First-principles data

Calculations on AgGeTe2 (Pmn21) with r²SCAN+rVV10 yield an interband ε_2 at 3 eV of 8.6 and an interband ε_2 at 5 eV of 9.7. With r²SCAN+rVV10, we obtain for CaInP (P4/nmm) a C11 of 86.2 GPa, a C12 of 43.9 GPa, a C13 of 18.3 GPa, a C33 of 89.2 GPa, a C44 of 24.3 GPa and a C66 of 42.7 GPa. Calculations on CaLa14Sc (P4/mmm) with r2SCAN yield a magnetic moment of 0.0 μB/atom. Calculations on Sr4Mo3O10 (Immm) with HSE06 yield a computed band gap of 0.0 eV. Calculations on Y3AlN (Pm-3m) with r2SCAN yield a min. optical phonon freq. at Γ (imag. as negative) of 143.0 cm-1. Calculations on CdSnAs2 (P-4m2) (+1.2% biaxial strain in the (001) plane) with mBEEF yield a strain energy per atom of 1.384 meV/atom and an avg. in-plane stress (+ = tension) of 0.827 GPa. Calculations on LaNi2Si (Cmcm) with r2SCAN yield an unscreened plasma energy of the conduction electrons of 3.96 eV, a smallest principal value of unscreened ħω_p of 3.17 eV, a lowest plasmon energy ħω_pl of 13.61 eV, a plasmonic FOM (−Re ε/Im ε) at 633 nm of 0.06, a total solar absorptance of an opaque surface of 42 % and a luminous transmittance of a 10 nm thick film of 26 %. Calculations on MgCo4O8 (C2) with r²SCAN+U shifted to the HSE06 gap yield a computed absorption onset relative to the band gap of 0.13 eV, a photon energy at which the direct absorption coefficient reaches 10 μm⁻¹ of 2.87 eV, a direct optical absorption coefficient α at λ = 589 nm of 0.00 per μm and an ideal solar cell efficiency for a 0.5 μm thick absorber with direct absorption only of 8.0 %. With r²SCAN+rVV10, we obtain for Ag (111)/TiO2 (100) (rutile type) an interfacial spacing d of 2.41 Å. Calculations on niobium tetrafluoride (I4/mmm) with r²SCAN+rVV10 yield an exfoliation energy per unit area of 27.9 meV/Å², an E_exf per atom of 93 meV/atom, an ionization potential of the 2D sheet of 6.22 eV and an electron affinity E_EA of the free-standing monolayer of 4.84 eV. With Meep, on r²SCAN with the gap of HSE06, we obtain for ScTaIr2Sb2 (I-42d) a wire-grid polarizer extinction ratio at 365 nm of 52.4 dB and a WGP transmittance at 365 nm of 50 %. With LDA, we obtain for tantalum arsenide (R3m) a computed band gap of 0.0 eV.